Computed values

Within HSE06+D3(BJ), trigonal Hf4S2Se5Te (space group P3m1) is found to have a density of states within about 0.4 eV of the Fermi level of 0.128 states/eV per atom.

Within HSE, a neutral Co vacancy (VCo) (site 3 of 4) in monoclinic TaNb2MoCo8 (space group Cm) (cell size N_atoms = 36) is found to have a density of states within about 0.4 eV of the Fermi level of 0.483 states/eV per atom and a spin polarisation near the Fermi level of 13.18 %.

BaAg2IrF8 (space group P2/m) (+3% biaxial strain in the (100) plane) was studied in GGA-PBEsol, where its density of states within about 0.4 eV of the Fermi level equals 0.438 states/eV per atom, its spin polarisation near the Fermi level equals -47.11 %, its largest spin moment on one atom equals 0.442 μB, its energy relative to the unstrained cell equals 6.700 meV/atom and its mean in-plane stress, positive in tension equals 2.349 GPa.

Within HSE, orthorhombic Pd5Bi (space group Cmme) (+2.25% strain along [100], no Poisson relaxation) is found to have a density of states within about 0.4 eV of the Fermi level of 0.416 states/eV per atom, an energy relative to the unstrained cell of 5.025 meV/atom and a uniaxial stress, positive in tension of 4.268 GPa.